First-principles data

According to a dielectric-dependent hybrid with spin–orbit coupling, the interface of β-(Al$_{x}$Ga$_{1-x}$)$_{2}$O$_{3}$ (x = 0.75) with β-Al$_{1.25}$In$_{0.25}$Ga$_{0.5}$O$_{3}$ grown on β-Al$_{1.25}$In$_{0.25}$Ga$_{0.5}$O$_{3}$($\bar{2}$01) (remark: this method failed a lab check: barrier for holes) has a VBO (β-Al$_{1.5}$Ga$_{0.5}$O$_{3}$ − β-Al$_{1.25}$In$_{0.25}$Ga$_{0.5}$O$_{3}$) of -0.297 eV.
At the a dielectric-dependent hybrid with spin–orbit coupling level, the interface of KNbO$_{3}$ with LaAl$_{x}$Sc$_{1-x}$O$_{3}$ (x = 0.25) grown on KTaO$_{3}$(001) shows a VBO (KNbO$_{3}$ − LaAl$_{0.25}$Sc$_{0.75}$O$_{3}$) of 0.101 eV, a theoretical energy gap of KNbO$_{3}$ of 2.90 eV and a theoretical energy gap of LaAl$_{0.25}$Sc$_{0.75}$O$_{3}$ of 6.28 eV.
At the a dielectric-dependent hybrid with spin–orbit coupling level, the interface of PbHf$_{x}$Ti$_{1-x}$O$_{3}$ (x = 0.75) with Sr$_{x}$Pb$_{1-x}$SnO$_{3}$ (x = 0.5) grown on PbHf$_{0.75}$Ti$_{0.25}$O$_{3}$(001) shows a VBO (PbHf$_{0.75}$Ti$_{0.25}$O$_{3}$ − Sr$_{0.5}$Pb$_{0.5}$SnO$_{3}$) of 0.425 eV, a theoretical energy gap of PbHf$_{0.75}$Ti$_{0.25}$O$_{3}$ of 3.374 eV and a theoretical energy gap of Sr$_{0.5}$Pb$_{0.5}$SnO$_{3}$ of 3.276 eV.
At the a dielectric-dependent hybrid with spin–orbit coupling level, the interface of Ba$_{0.5}$Sr$_{0.5}$Zr$_{0.25}$Ti$_{0.75}$O$_{3}$ with PbTiO$_{3}$ grown on SrTiO$_{3}$(001) shows a VBO (Ba$_{0.5}$Sr$_{0.5}$Zr$_{0.25}$Ti$_{0.75}$O$_{3}$ − PbTiO$_{3}$) of -1.208 eV, a theoretical energy gap of Ba$_{0.5}$Sr$_{0.5}$Zr$_{0.25}$Ti$_{0.75}$O$_{3}$ of 3.615 eV and a theoretical energy gap of PbTiO$_{3}$ of 2.410 eV.